Q: What does DFT (r2SCAN) give for BaAu<sub>2</sub>SiS<sub>4</sub> [No. 23]?
A: The volume is 24.8 A^3/atom.

Q: What does DFT (r2SCAN) give for Mg<sub>2</sub>GaVN<sub>4</sub> [No. 31]?
A: The elastic stiffness constant C<sub>44</sub> is 78.3 GPa, the elastic stiffness constant C<sub>55</sub> is 74.0 GPa and the elastic stiffness constant C<sub>66</sub> is 52.4 GPa.

Q: What does r2SCAN+SOC give for a Pb atom occupying an Ag lattice site in Pt<sub>9</sub>AgCu<sub>2</sub> [No. 123] (substitution level 1/4)?
A: The average DOS within approximately ±0.4 eV of the Fermi level is 0.837 states/eV per atom.

Q: What does r2SCAN+rVV10 with HSE06 band edges give for a missing Pb atom in PbSnTe<sub>2</sub> [No. 123] (defect formation energy minimized over growth conditions) (remark: Its formation energy is below zero at every Fermi level, so either the crystal takes up this defect in bulk, or a competing phase that would limit it isn't listed)?
A: The formation energy E<sub>f</sub> of the defect with charge 0 for a Fermi level at the top of the valence band is -0.52 eV, the formation energy E<sub>f</sub> of the defect with charge -1 for a Fermi level at the top of the valence band is -0.52 eV and the formation energy E<sub>f</sub> of the defect with charge -2 for a Fermi level at the top of the valence band is -0.52 eV.

Q: What does r2SCAN + spin-orbit coupling give for MgIn2GeN4 [I-42m] (remark: The undoped crystal's own electrons and holes change the coefficient by 10 μV/K or more up to 10¹⁸ per cm³ at 900 K, and the second set's often at heavier doping and lower temperature too. Those values hang on the gap, and on giving electrons and holes the same relaxation time. r2SCAN usually makes a gap too narrow. HSE06 gives these bands a gap of 1.94 eV)?
A: The intrinsic electrical conductivity divided by the relaxation time at 900 K is 0.0045 ×10¹⁸ per Ω m s.

Q: What does r2SCAN with HSE06 band edges give for a missing O atom in YAB (YAB) [No. 155] (18f site at (0.03, 0.82, 0.19), most favorable growth conditions for the defect) (remark: further charges may be stable)?
A: The formation energy E<sub>f</sub> of the defect with charge +2 for a Fermi level at the top of the valence band is -5.57 eV, the formation energy E<sub>f</sub> of the defect with charge +1 for a Fermi level at the top of the valence band is -0.69 eV and the formation energy E<sub>f</sub> of the defect with charge 0 for a Fermi level at the top of the valence band is 2.53 eV.

Task: estimate the DFT (r2SCAN) result for Pb2YSbO6 [C2/c] (at 300 K).
Answer: lattice thermal conductivity κ<sub>L</sub> of an individual 100 nm crystallite along the a axis 1.2 W m-1 K-1, grain-interior phonon thermal conductivity parallel to b at 100 nm grain size 1.1 W m-1 K-1 and grain-interior phonon thermal conductivity parallel to c at 100 nm grain size 1.3 W m-1 K-1

Q: What does DFT (r2SCAN) give for V<sub>6</sub>MnCo [No. 65] (P = 7.5 GPa)?
A: The first-shell V bond distance (max.) is 2.928 Å and the volume change is -3.112 %.